Computed values

indium vanadium telluride InV4Te8 [F-43m, no. 216] | r²SCAN+rVV10 | field gradient Vzz (In) 1.11 ×10²¹ V/m² | field gradient's asymmetry (In) 0.00 | quadrupole coupling size (In) 20.8 MHz | highest NQR line (In) 3.47 MHz | field gradient Vzz (V) 3.79 ×10²¹ V/m² | field gradient's asymmetry (V) 0.14
Sc-Ru-Rh compound Sc2RuRh [P4/mmm, no. 123] | r²SCAN | field gradient Vzz (Sc) 0.03 ×10²¹ V/m² | field gradient Vzz (Ru) 2.34 ×10²¹ V/m² | field gradient's asymmetry (Ru) 0.00 | quadrupole coupling size (Ru) 26.0 MHz | highest NQR line (Ru) 7.81 MHz | field gradient Vzz (Rh) -2.15 ×10²¹ V/m²
potassium thallium manganese chloride K3TlMn2Cl9 [P-3m1, no. 164] | r²SCAN+U+rVV10 | field gradient Vzz (Tl) -5.89 ×10²¹ V/m² | field gradient's asymmetry (Tl) 0.00 | field gradient Vzz (Mn) 0.15 ×10²¹ V/m² | field gradient's asymmetry (Mn) 0.00 | quadrupole coupling size (Mn) 1.20 MHz | highest NQR line (Mn) 0.360 MHz
cobalt iron rhodium sulfide CoFeRhS4 [P4_122, no. 91] | r²SCAN | field gradient Vzz (Co) -3.22 ×10²¹ V/m² | field gradient's asymmetry (Co) 0.93 | quadrupole coupling size (Co) 32.7 MHz | highest NQR line (Co) 6.36 MHz | field gradient Vzz (Fe) 2.05 ×10²¹ V/m² | field gradient's asymmetry (Fe) 0.48
cesium sodium zinc oxide CsNaZn3O4 [Cm, no. 8] | r²SCAN | field gradient Vzz (Cs) -5.55 ×10²¹ V/m² | field gradient's asymmetry (Cs) 0.43 | quadrupole coupling size (Cs) 0.460 MHz | highest NQR line (Cs) 0.097 MHz | field gradient Vzz (Na) 2.33 ×10²¹ V/m² | field gradient's asymmetry (Na) 0.21
Tl6PbCl8 [R-3] | r²SCAN+rVV10 | field gradient Vzz (Tl) 3.29 ×10²¹ V/m² | field gradient's asymmetry (Tl) 0.74 | field gradient Vzz (Pb) 2.10 ×10²¹ V/m² | field gradient's asymmetry (Pb) 0.00
La-Co-Ga compound La3CoGa3 [C2/m, no. 12] | r²SCAN | field gradient Vzz (Co) 1.16 ×10²¹ V/m² | field gradient's asymmetry (Co) 0.63 | quadrupole coupling size (Co) 11.8 MHz | highest NQR line (Co) 2.42 MHz
potassium molybdenum fluoride K3MoF8 [C2/c, no. 15] | r²SCAN+U | field gradient Vzz (Mo) -12.4 ×10²¹ V/m² | field gradient's asymmetry (Mo) 0.35 | quadrupole coupling size (Mo) 6.58 MHz | highest NQR line (Mo) 1.93 MHz
yttrium palladium silicide Y2Pd6Si [R-3m, no. 166] | r²SCAN | field gradient Vzz (Y) 1.33 ×10²¹ V/m² | field gradient's asymmetry (Y) 0.00 | field gradient Vzz (Pd) -8.08 ×10²¹ V/m² | field gradient's asymmetry (Pd) 0.67 | quadrupole coupling size (Pd) 129 MHz | highest NQR line (Pd) 36.0 MHz
Ca-Cu-Al compound CaCu2Al4 [Pnma, no. 62] | r²SCAN | field gradient Vzz (Ca) 0.93 ×10²¹ V/m² | field gradient's asymmetry (Ca) 0.31 | quadrupole coupling size (Ca) 0.913 MHz | highest NQR line (Ca) 0.194 MHz
cobalt phosphoselenide [Pca2_1, no. 29] | r²SCAN | field gradient Vzz (Co) -3.29 ×10²¹ V/m² | field gradient's asymmetry (Co) 0.18 | quadrupole coupling size (Co) 33.4 MHz | highest NQR line (Co) 7.14 MHz | field gradient Vzz (P) 9.93 ×10²¹ V/m² | field gradient's asymmetry (P) 0.01
actinium platinum oxide Ac2PtO4 [Cmce, no. 64] | r²SCAN | field gradient Vzz (Ac) 22.4 ×10²¹ V/m² | field gradient's asymmetry (Ac) 0.21
C20H28N6O6S2 [P-1, no. 2] | r²SCAN+rVV10 | field gradient Vzz (S) -1.40 ×10²¹ V/m² | field gradient's asymmetry (S) 0.20 | quadrupole coupling size (S) 2.35 MHz | highest NQR line (S) 1.18 MHz
barium actinium aluminum sulfide BaAcAlS4 [P2_1/m, no. 11] | r²SCAN+rVV10 | field gradient Vzz (Ba) -4.58 ×10²¹ V/m² | field gradient's asymmetry (Ba) 0.51 | quadrupole coupling size (Ba) 26.1 MHz | highest NQR line (Ba) 13.6 MHz | field gradient Vzz (Al) -0.62 ×10²¹ V/m² | field gradient's asymmetry (Al) 0.31
CsHgBr3 [P3121] | r²SCAN+rVV10 | field gradient Vzz (Cs) -2.35 ×10²¹ V/m² | field gradient's asymmetry (Cs) 0.69 | quadrupole coupling size (Cs) 0.195 MHz | highest NQR line (Cs) 0.040 MHz
Ca2Rh2As [C2/c] | r²SCAN | field gradient Vzz (Ca) 3.72 ×10²¹ V/m² | field gradient's asymmetry (Ca) 0.85 | quadrupole coupling size (Ca) 3.67 MHz | highest NQR line (Ca) 0.725 MHz | field gradient Vzz (Rh) -12.1 ×10²¹ V/m² | field gradient's asymmetry (Rh) 0.51
Bi2TeO6 [P21/c] | r²SCAN | field gradient Vzz (Bi) -40.4 ×10²¹ V/m² | field gradient's asymmetry (Bi) 0.33 | quadrupole coupling size (Bi) 412 MHz | highest NQR line (Bi) 68.1 MHz | field gradient Vzz (Te) 5.37 ×10²¹ V/m² | field gradient's asymmetry (Te) 0.46
Hf-Fe-Pd compound Hf4Fe3Pd [Pmmm, no. 47] | r²SCAN | field gradient Vzz (Pd) 5.66 ×10²¹ V/m² | field gradient's asymmetry (Pd) 0.13 | quadrupole coupling size (Pd) 90.3 MHz | highest NQR line (Pd) 27.0 MHz
calcium magnesium mercury fluoride CaMgHgF6 [P4_2nm, no. 102] | r²SCAN | field gradient Vzz (Ca) 2.22 ×10²¹ V/m² | field gradient's asymmetry (Ca) 0.06 | quadrupole coupling size (Ca) 2.19 MHz | highest NQR line (Ca) 0.470 MHz | field gradient Vzz (Mg) 0.66 ×10²¹ V/m² | field gradient's asymmetry (Mg) 0.27
AlZn2O2N [Cmc2_1, no. 36] | r²SCAN | field gradient Vzz (N) -1.87 ×10²¹ V/m² | field gradient's asymmetry (N) 0.54 | quadrupole coupling size (N) 0.924 MHz | highest NQR line (N) 0.817 MHz
IrCuZn2 [I4/mmm] | r²SCAN | field gradient Vzz (Cu) 4.41 ×10²¹ V/m² | field gradient's asymmetry (Cu) 0.00 | quadrupole coupling size (Cu) 23.5 MHz | highest NQR line (Cu) 11.7 MHz | field gradient Vzz (Zn) -2.09 ×10²¹ V/m² | field gradient's asymmetry (Zn) 0.00
Mn-Co-Rh compound Mn2CoRh [Imm2, no. 44] | r²SCAN | field gradient Vzz (Co) -1.33 ×10²¹ V/m² | field gradient's asymmetry (Co) 0.93 | quadrupole coupling size (Co) 13.5 MHz | highest NQR line (Co) 2.63 MHz | field gradient Vzz (Rh) 3.20 ×10²¹ V/m² | field gradient's asymmetry (Rh) 0.85
AgSO4·H2O [P-1, no. 2] | r²SCAN | field gradient Vzz (S) -1.74 ×10²¹ V/m² | field gradient's asymmetry (S) 0.66 | quadrupole coupling size (S) 2.93 MHz | highest NQR line (S) 1.57 MHz
Ac2CoSi3 [Fmmm] | r²SCAN | field gradient Vzz (Co) -9.39 ×10²¹ V/m² | field gradient's asymmetry (Co) 0.79 | quadrupole coupling size (Co) 95.4 MHz | highest NQR line (Co) 19.1 MHz
CaMg6Ag4 [P-6m2] | r²SCAN | field gradient Vzz (Ca) -0.57 ×10²¹ V/m² | field gradient's asymmetry (Ca) 0.00 | quadrupole coupling size (Ca) 0.566 MHz | highest NQR line (Ca) 0.121 MHz
CsNiC2N2Cl [I4/mmm, no. 139] | r²SCAN | field gradient Vzz (N) -5.77 ×10²¹ V/m² | field gradient's asymmetry (N) 0.18 | quadrupole coupling size (N) 2.85 MHz | highest NQR line (N) 2.27 MHz | field gradient Vzz (Cl) 8.83 ×10²¹ V/m² | field gradient's asymmetry (Cl) 0.00
GeNbTe6 [C2/m, no. 12] | r²SCAN+rVV10 | field gradient Vzz (Ge) -11.3 ×10²¹ V/m² | field gradient's asymmetry (Ge) 0.14 | quadrupole coupling size (Ge) 53.5 MHz | highest NQR line (Ge) 8.90 MHz | field gradient Vzz (Nb) -6.69 ×10²¹ V/m² | field gradient's asymmetry (Nb) 0.53
Ba-Ag-Ga compound Ba2AgGa7 [P-4m2, no. 115] | r²SCAN | field gradient Vzz (Ba) -3.78 ×10²¹ V/m² | field gradient's asymmetry (Ba) 0.80 | quadrupole coupling size (Ba) 21.6 MHz | highest NQR line (Ba) 11.9 MHz | field gradient Vzz (Ag) -3.39 ×10²¹ V/m² | field gradient's asymmetry (Ag) 0.00
AuLa4GeN [Cmcm, no. 63] | r²SCAN | field gradient Vzz (Ge) -3.60 ×10²¹ V/m² | field gradient's asymmetry (Ge) 0.39 | quadrupole coupling size (Ge) 17.1 MHz | highest NQR line (Ge) 2.81 MHz | field gradient Vzz (N) 2.65 ×10²¹ V/m² | field gradient's asymmetry (N) 0.06
Sc-Pt-Ga compound Sc2PtGa [P2_1/m, no. 11] | r²SCAN | field gradient Vzz (Ga) 9.28 ×10²¹ V/m² | field gradient's asymmetry (Ga) 0.06 | quadrupole coupling size (Ga) 38.4 MHz | highest NQR line (Ga) 19.2 MHz
sodium bismuth magnesium bromide NaBiMgBr6 [P-31c, no. 163] | r²SCAN+rVV10 | field gradient Vzz (Na) -0.048 ×10²¹ V/m² | field gradient's asymmetry (Na) 0.00 | quadrupole coupling size (Na) 0.119 MHz | highest NQR line (Na) 0.060 MHz | field gradient Vzz (Bi) 1.85 ×10²¹ V/m² | field gradient's asymmetry (Bi) 0.00
N2H8ReI6 [P4/mnc, no. 128] | r²SCAN+rVV10 | field gradient Vzz (N) -0.064 ×10²¹ V/m² | field gradient's asymmetry (N) 0.28 | quadrupole coupling size (N) 0.032 MHz | highest NQR line (N) 0.026 MHz | field gradient Vzz (H) 3.04 ×10²¹ V/m² | field gradient's asymmetry (H) 0.01